| Formula | Space group | Functional | Result |
|---|---|---|---|
| CrV₂O₆ | Pc | r2SCAN+U | magnetic moment per formula unit 4.00 μB |
| HgPtS₂ | I4₁/a | r2SCAN+rVV10 | total magnetic moment 0.00 μB per formula unit |